{"compound": "MgZr2N3", "space_group": "C2/m", "method": "DFT (r2SCAN)", "unit cell volume [Å³]": 278.6, "number of atoms in the cell": 24}
{"compound": "Ni4FeS4", "space_group": "I-42m", "method": "DFT (r2SCAN)", "volume of the unit cell (18 atoms) [Å³]": 268.9}
{"compound": "Ta5Si4", "space_group": "P21/c", "method": "DFT (r2SCAN)", "volume of the unit cell (Z = 2) [Å³]": 279.9}
{"compound": "RuNi4", "space_group": "I4/m", "method": "DFT (r2SCAN)", "volume of the conventional unit cell (10 atoms) [Å³]": 110.4}
{"compound": "C6H6IAs", "space_group": "P21/m", "method": "r2SCAN+D3(BJ)", "volume of the unit cell (28 atoms) [Å³]": 382.6}
{"compound": "PtCoCu2", "space_group": "I-4m2", "method": "DFT (PBEsol)", "cell volume V [Å³]": 97.29, "number of atoms in the cell": 8}
{"compound": "LaCe3Pt16In4", "space_group": "P-43m", "method": "DFT (r2SCAN)", "conventional cell volume [Å³]": 446.2, "number of atoms in the cell": 24}
{"compound": "orthorhombic BaZn2As2", "method": "r2SCAN+rVV10", "cell volume (Z = 4) [Å³]": 455.8}